Simulation summary

Calculations on Hf$_5$TaAlC$_3$ (P3m1) with PBEsol yield a unit cell volume of 159.1 Å³ and a number of atoms in the cell of 10. Calculations on CaMg$_2$Bi$_2$ (P$\bar{3}$m1) with PET-OMAD-S (machine-learned potential) yield a unit cell volume (5 atoms) of 147.2 Å³. Calculations on Cd$_{13}$Sb$_{10}$ (P1) with r2SCAN+rVV10 yield a unit cell volume (23 atoms) of 648.8 Å³ and a volume per atom of 28.21 Å³. With r2SCAN, we obtain for KNaIn2O4 (R-3m) a unit cell volume (hexagonal axes, 24 atoms) of 321.8 Å³. Calculations on Zn$_2$NiRe$_2$TeO$_{14}$ (P$\bar{3}$) with r2SCAN+rVV10 yield a unit cell volume of 500.8 Å³ and a number of formula units Z of 2. Calculations on Cs$_2$PdC$_2$ (P$\bar{3}$m1) with r2SCAN yield a unit cell volume of 148.0 Å³ and a number of formula units Z of 1. Calculations on BaZn$_2$P$_2$ (P$\bar{3}$m1) with LDA yield a unit cell volume of 103.8 Å³ and a number of formula units Z of 1. Calculations on Tl$_2$O (R$\bar{3}$m) with PBEsol yield a unit cell volume (hexagonal axes) of 402.7 Å³ and a number of atoms in the cell of 18. With WC, we obtain for NiAu$_3$ (I4/mmm) a unit cell volume (8 atoms) of 126.0 Å³ and a volume per atom of 15.75 Å³. With r2SCAN, we obtain for Li4OBr2 (I4/mmm) a unit cell volume of 210.3 Å³ and a number of atoms in the cell of 14. Calculations on HfMnPt$_2$ (I4/mmm) with PBEsol yield a unit cell volume (8 atoms) of 124.5 Å³. Calculations on PrTmF$_6$ (Fm$\bar{3}$m) with PBE yield a unit cell volume of 718.1 Å³ and a number of atoms in the cell of 32.